{"formula": "Nb₃RbO₈", "sg": "P2₁/m", "xc": "HSE", "cell volume V (Z = 2) [Å³]": 376.8}
{"formula": "Mo₇WN₈", "sg": "P6̄m2", "xc": "r²SCAN", "cell volume V (16 atoms) [Å³]": 160.2}
{"formula": "cubic elpasolite VKRb₂F₆", "xc": "DFT-LDA", "cell volume V (Z = 4) [Å³]": 645.7}
{"formula": "MgGeO₃", "sg": "R32", "xc": "rigid-ion Morse (force field)", "cell volume V (hexagonal axes, Z = 6) [Å³]": 293.8}
{"formula": "AlCu₂Co₂", "sg": "I4/mmm", "xc": "r²SCAN", "remark": "doubtful: it relaxed to a cell whose proportions differ from the given one's by over 8%", "cell volume V (Z = 2) [Å³]": 117.4}
{"formula": "Al2GaN3", "sg": "Immm", "xc": "MACE-MPA-0 (machine-learned potential)", "cell volume V (12 atoms) [Å³]": 106.2}
{"formula": "GaBa₂", "sg": "I4/mmm", "xc": "r2SCAN+rVV10", "cell volume V [Å³]": 256.0, "number of formula units Z": 2}
{"formula": "Ga₂MgSe₄", "sg": "Fd3̄m", "xc": "DFT-LDA", "cell volume V (56 atoms) [Å³]": 1270}
{"formula": "Pb₂SrTe₃", "sg": "P3̄m1", "xc": "GGA-PBEsol", "cell volume V [Å³]": 207.2, "number of atoms in the cell": 6, "volume per atom [Å³]": 34.54}
{"formula": "Al₂TeSe₂", "sg": "I4₁md", "xc": "r2SCAN+rVV10", "cell volume V [Å³]": 564.0, "number of atoms in the cell": 20, "volume per atom [Å³]": 28.20}
{"formula": "AcSeF", "sg": "P6₃/mmc", "xc": "r²SCAN", "cell volume V [Å³]": 139.7, "number of atoms in the cell": 6}
{"formula": "BiSnIn₂Pd", "sg": "P3m1", "xc": "SG4", "cell volume V (Z = 1) [Å³]": 126.6}
{"formula": "Sm5Ni3C", "sg": "Cmcm", "xc": "r²SCAN", "cell volume V (36 atoms) [Å³]": 785.2, "volume per atom [Å³]": 21.81}
{"formula": "Ir₂CoFe", "sg": "P4/mmm", "xc": "r²SCAN", "cell volume V (Z = 1) [Å³]": 52.16}
{"formula": "PtRh₂MgB", "sg": "P4/mmm", "xc": "SevenNet-l3i5 (machine-learned potential)", "cell volume V [Å³]": 70.94, "number of formula units Z": 1}
{"formula": "LaYPd2", "sg": "P4/mmm", "xc": "GGA-PBEsol", "cell volume V (4 atoms) [Å³]": 88.75}